Calculated properties

At the r2SCAN level, Ce<sub>3</sub>MnGaS<sub>7</sub> [P6<sub>3</sub>] shows a 5d-projected electron count per Ce site in the occupied bands of 1.7, a 4f-projected electron count per Ce site in the occupied bands of 1.2, a VBM-referenced center of mass of the occupied Ce 4f partial DOS of -0.27 eV, a 3d-projected electron count per Mn site in the occupied bands of 5.3, a VBM-referenced center of mass of the occupied Mn 3d partial DOS of -3.31 eV and a 4s-projected electron count per Ga site in the occupied bands of 0.9.
At the r2SCAN level, MgGa<sub>2</sub>S<sub>4</sub> (magnesium gallium sulfide) [I-42m] shows an energy above the hull (EAH) of 23 meV atom⁻¹, an E<sub>coh</sub> of 3.80 eV/atom and a theoretical density of 3.15 g/cc.
At the r2SCAN level, NiSi (nickel monosilicide) [Pmmn] (for T = 600 K) shows a cutoff frequency for 50% of the phonon heat transport of 103 cm⁻¹ and a cutoff frequency for 90% of the phonon heat transport of 197 cm⁻¹.
According to r2SCAN with spin–orbit coupling, SrCuNb<sub>2</sub>O<sub>6</sub>F [I-4m2] (remark: The undoped crystal's own electrons and holes change the coefficient by 10 μV/K or more up to 10²⁰ per cm³ at 300 K, up to 10²¹ at 600 K and up to 10²¹ at 900 K, and the second set's often at heavier doping and lower temperature too. Those values, of which some even have their sign reversed, hang on the gap, and on giving electrons and holes the same relaxation time. r2SCAN usually makes a gap too narrow. HSE06 gives these bands a gap of 1.28 eV; The holes are so heavy that they may hop rather than move in bands, which the calculation assumes) has a σ<sub>aa</sub>/τ at zero doping and T = 300 K of 0.54 ×10¹⁸ per Ω m s, a σ<sub>aa</sub>/τ at zero doping and T = 600 K of 5.8 ×10¹⁸ per Ω m s, a σ<sub>aa</sub>/τ at zero doping and T = 900 K of 14 ×10¹⁸ per Ω m s, an undoped electrical conductivity over relaxation time along the c axis at 300 K of 0.0056 ×10¹⁸ per Ω m s, an undoped electrical conductivity over relaxation time along the c axis at 600 K of 0.024 ×10¹⁸ per Ω m s and an undoped electrical conductivity over relaxation time along the c axis at 900 K of 0.033 ×10¹⁸ per Ω m s.
At the r2SCAN with spin–orbit coupling level, C<sub>5</sub>H<sub>11</sub>NO [P2<sub>1</sub>/c] shows a valence-band spin splitting Δ<sub>v</sub> of 0.00 meV, a spin-splitting parameter α of the valence band of 0.00 eV Å, a conduction-band spin splitting Δ<sub>c</sub> of 0.00 meV and a k-linear conduction-band spin-splitting coefficient of 0.00 eV Å.
According to r2SCAN+rVV10, KAlTe<sub>2</sub> [C2/c] has an energy above the hull (EAH) of 10 meV atom⁻¹, an E<sub>coh</sub> of 3.36 eV/atom, a theoretical density of 3.80 g/cc and a formation energy per atom including spin-orbit coupling of -0.935 eV/atom.
According to r2SCAN, Bi substituting for Te (next to 6 Li and 3 Na) in NaLiTe [P-62m] (1 in 9) has a unit-cell edge length a of 7.463 Å, a length of lattice vector c of 4.621 Å, a mean dopant–neighbour distance over the 9 closest atoms of 3.085 Å and an atomic volume change ΔΩ/Ω<sub>0</sub> of 0.713 %.
At the r2SCAN with HSE06 band edges level, an Al monovacancy in AlVO<sub>4</sub> (aluminum orthovanadate) [P-1] (2i site at (0.46, 0.38, 0.71)) (remark: further charges may be stable) shows a ZPL of the conduction-band-to-defect transition (initial charge state -2) of 2.49 eV, a lattice reorganization energy λ (e⁻ capture, initial q = -2) of 0.86 eV, a mean phonon energy ħω for electron capture at q = -2 of 91 meV, a S (Huang–Rhys, lower bound) for e⁻ capture at q = -2 of 9.5, a classical NMP barrier (e⁻ capture, initial charge state -2) of 0.76 eV and a photoluminescence peak energy for radiative recombination of a conduction-band electron with the defect in charge state -2 of 1.62 eV.